Simulation summary

Calculations on CeIr2 [Fd-3m] with HSE06+D3 yield a site-resolved spin magnetic moment of Ce of 0.00 μB.